Calculated properties

[r2SCAN meta-GGA] CaNiGa [No. 62]: calcium 3d density of states at the Fermi energy per eV per calcium atom = 0.33, nickel 3d density of states at the Fermi energy per eV per nickel atom = 0.47, gallium 4s density of states at the Fermi energy per eV per gallium atom = 0.031, gallium 4p density of states at the Fermi energy per eV per gallium atom = 0.60
[r2SCAN meta-GGA] Mg3NiGa3 [No. 12]: nickel 3d density of states at the Fermi energy per eV per nickel atom = 0.38, gallium 4s density of states at the Fermi energy per eV per gallium atom = 0.053, gallium 4p density of states at the Fermi energy per eV per gallium atom = 0.48
[r2SCAN+rVV10] Sr2Au4GeSb3 [P-4m2]: strontium 4d density of states at the Fermi energy per eV per strontium atom = 0.24, gold 5d density of states at the Fermi energy per eV per gold atom = 0.12, germanium 4s density of states at the Fermi energy per eV per germanium atom = 0.034, germanium 4p density of states at the Fermi energy per eV per germanium atom = 0.51, antimony 5s density of states at the Fermi energy per eV per antimony atom = 0.025, antimony 5p density of states at the Fermi energy per eV per antimony atom = 0.41
[r2SCAN meta-GGA] YMgGa4 [Immm]: yttrium 4d density of states at the Fermi energy per eV per yttrium atom = 0.70, gallium 4s density of states at the Fermi energy per eV per gallium atom = 0.040, gallium 4p density of states at the Fermi energy per eV per gallium atom = 0.20